DFT results

crystal & space group & case & method & remark & result \\
\hline
ZnCoGe2O6 & P21/c & - & r2SCAN+U & - & net moment 0.00 μB per atom \\
tetragonal AgAl₃As₂Se₂ & P-4m2 & temp. 300 K & r2SCAN & - & frequency below which heat is carried in 100 nm grains (50%) 90 cm-1; frequency below which heat is carried in 100 nm grains (90%) 352 cm-1 \\
orthorhombic calcium silicon nitride (CaSiN₂) & Cmce & - & r2SCAN & - & electrons per atom (filled shells, Si 3p) 1.1; band centre from the valence band top (filled shells, Si 3p) -4.78 eV; electrons per atom (filled shells, N 2p) 4.6; band centre from the valence band top (filled shells, N 2p) -3.06 eV \\
V12Cu3Ga4AlN4 & P1 & - & r2SCAN & - & bulk modulus 220 GPa \\
monoclinic Sc₂Se₂S & C2/m & - & r2SCAN + SOC & The undoped crystal's own electrons and holes change the coefficient by 10 μV/K or more up to 10¹⁸ per cm³ at 900 K, and the second set's often at heavier doping and lower temperature too. Those values hang on the gap, and on giving electrons and holes the same relaxation time. r2SCAN usually makes a gap too narrow. HSE06 gives these bands a gap of 1.41 eV & undoped Seebeck coefficient (best conducting, 600 K) -168 μV/K; undoped Seebeck coefficient (best conducting, 900 K) -134 μV/K; undoped Seebeck coefficient (second, 600 K) -105 μV/K; undoped Seebeck coefficient (second, 900 K) -106 μV/K; undoped Seebeck coefficient (third, 600 K) -1 μV/K; undoped Seebeck coefficient (third, 900 K) -2 μV/K \\
monoclinic indium gallium zinc oxide (InGaZnO₄) & P2/m & Fᵢ–F_O, ordered alloy & PBE0 & - & transition level above valence band (+2/+1) 0.47 eV; transition level above valence band (+1/0) 0.86 eV \\
trigonal MgHg₅S₃Te₃ & P3m1 & - & MACE-MPA-0 (machine-learned potential) & - & volume 31.7 Å³ per atom \\
monoclinic Sr₂Cu₂S₃ & C2/m & hole transport & r2SCAN + SOC & The undoped crystal's own electrons and holes change the coefficient by 10 μV/K or more up to 10¹⁸ per cm³ at 900 K, and the second set's often at heavier doping and lower temperature too. Those values hang on the gap, and on giving electrons and holes the same relaxation time. r2SCAN usually makes a gap too narrow. HSE06 gives these bands a gap of 1.84 eV & Seebeck coefficient at 900 K (doping 1e+18 per cm³) 403 μV/K; Seebeck coefficient at 900 K (doping 1e+19 per cm³) 558 μV/K; Seebeck coefficient at 900 K (doping 1e+20 per cm³) 367 μV/K; Seebeck coefficient at 900 K (doping 1e+21 per cm³) 177 μV/K \\
tetragonal NiRh₆Pt & P4/mmm & - & r2SCAN & - & volume 13.7 Å³ per atom \\
triclinic C₈H₂₆Al₂N₄ & P-1 & - & LDA & - & calculated band gap 3.39 eV \\
Ru (0001)/quartz-structured SiO₂ (0001) & - & - & r2SCAN+rVV10 & this method failed a lab check: a work of adhesion's change between two substrates & work of separation 0.340 J/m²; work of adhesion (at most twice the metal's surface energy) 0.338 J/m²; contact angle 154 degrees \\
InSnBi & Pnma & (101) surface & r2SCAN+rVV10 & - & surface energy 0.41 J/m² \\
double perovskite barium manganese tungstate & - & - & r2SCAN, Reuss's bound at 300 K & - & Reuss bulk modulus at 300 K by r2SCAN 129.6 GPa \\
orthorhombic Cs₂PbFeBr₆ & Immm & - & r2SCAN+U+rVV10 & - & sizes of spin moments (with spin-orbit coupling, Fe) 3.61 μB \\
tetragonal Rb₂Na₄Be₂O₅ & P4₂/mnm & - & HSE06 & - & calculated band gap 4.14 eV \\
triclinic Fe₄(OH)₁₂·H₂O & P1 & - & r2SCAN+U & - & energy above hull 42 meV/atom; density 3.27 g/cm³ \\
tetragonal RbSnBr₂Cl & I4/mcm & - & r2SCAN+rVV10 & - & calculated band gap 1.12 eV \\
orthorhombic K₂Ba₃Ta₂Re₂O₁₃ & Cmcm & - & r2SCAN & - & density 7.84 g/cm³; energy above competing phases 50 meV/atom; cohesive energy 6.10 eV/atom \\
tetragonal ScMnCoSi₂ & I-4m2 & - & r2SCAN & - & states at the Fermi level per eV per atom of its element (Sc 3d) 0.39; states at the Fermi level per eV per atom of its element (Mn 3d) 0.42; states at the Fermi level per eV per atom of its element (Co 3d) 0.67; states at the Fermi level per eV per atom of its element (Si 3p) 0.18 \\
tetragonal ZnFeI₄ & I-4 & - & r2SCAN+U+rVV10 & - & mean Bader basin volume (Zn) 15.6 Å³; mean Bader basin volume (Fe) 15.9 Å³; mean Bader basin volume (I) 47.3 Å³ \\
diamond cubic Si & Fd-3m & Sn on Si's site next to Zn on Si's site & HSE06 & shallow levels aren't counted & highest stable charge 0 e; lowest stable charge -2 e \\
orthorhombic Mo₅Al & Cmmm & - & r2SCAN & - & density of states within about 0.2 eV of the Fermi level 0.905 states/eV per atom; Drude plasma energy (mean over directions) 4.982 eV; resistivity times mean free path, ρλ (mean over directions) 8.392 10⁻¹⁶ Ω m² \\
tetragonal Y₂Fe₃Si₅ & P4/mnc & - & r2SCAN & - & nearest neighbours (Fe–Si) 2.31 Å; nearest neighbours (Y–Si) 2.75 Å \\
monoclinic cadmium metagermanate (CdGeO₃) & C2/c & (001)-oriented surface, 7.9 Å thick film & N12-SX & - & calculated smallest direct gap 2.694 eV \\
Sn₁₃Sb₈Te₇₉ glass & - & - & r2SCAN+rVV10 & a learned potential made the glass & density 5.92 g/cm³ \\
triclinic Ni₅Cu₃Zn₃ & P1 & - & r2SCAN & - & mean Bader basin volume (Ni) 11.5 Å³; mean Bader basin volume (Cu) 11.4 Å³; mean Bader basin volume (Zn) 11.2 Å³ \\
triclinic La₄NiCo₃O₁₂ & P-1 & - & r2SCAN+U & - & bulk modulus 166 GPa \\
tetragonal BeMgCd₂Te₄ & P-42m & - & PBEsol & - & lowest optical phonon at the zone centre (negative if imaginary) 35.90 cm⁻¹; mean electronic relative permittivity 7.686; long-wavelength refractive index (mean over directions) 2.772; birefringence (extraordinary less ordinary index) 0.018 \\
monoclinic Na₂UPuSe₄ & P2/m & - & r2SCAN+rVV10 & - & site moments (U) 2.53 μB; site moments (Pu) 4.97 μB \\
rhombohedral magnesium orthovanadate (Mg₃V₂O₈) & R-3m & Va_Mg center, under the most favorable growth conditions for the defect & r2SCAN with HSE06 band edges & further charges may be stable & formation energy with Fermi level in mid gap 2.31 eV \\
monoclinic HgPtCl₆ & C2/m & under uniaxial strain of -1.5% in the [001] direction & r2SCAN+D3(BJ) & - & volume 24.4 Å³ per atom \\
cubic Ba₂PtCmO₆ & Fm-3m & - & r2SCAN & - & formation energy with spin-orbit coupling -2.444 eV/atom; states at Fermi level with spin-orbit coupling 0.84 per eV per atom \\